Calculated properties

Task: estimate the r²SCAN result for hexagonal Bi4O13Si3Sr [P6_3].
Answer: frequency of the strongest IR mode 921 cm⁻¹, IR intensity of the most intense mode 6191 km/mol, total IR intensity 19820 km/mol and highest longitudinal-optic (LO) polar mode frequency 1006 cm⁻¹

Q: What does r²SCAN give for LaAg2BiO2Se2 [P4mm]?
A: The frequency of the strongest IR mode is 247 cm⁻¹, the IR intensity of the most intense mode is 3275 km/mol, the total IR intensity is 6710 km/mol and the highest longitudinal-optic (LO) polar mode frequency is 499 cm⁻¹.

Task: estimate the r²SCAN+U and HSE06 result for cubic molybdenum fluoride MoF3 [Pm-3m].
Answer: frequency of the strongest IR mode 509 cm⁻¹, IR intensity of the most intense mode 1632 km/mol, total IR intensity 1720 km/mol and highest longitudinal-optic (LO) polar mode frequency 652 cm⁻¹

Task: estimate the r²SCAN+rVV10 and r²SCAN result for monoclinic PSb3Sn2Zn2 [C2].
Answer: frequency of the strongest IR mode 307 cm⁻¹, IR intensity of the most intense mode 327 km/mol, total IR intensity 1319 km/mol and highest longitudinal-optic (LO) polar mode frequency 328 cm⁻¹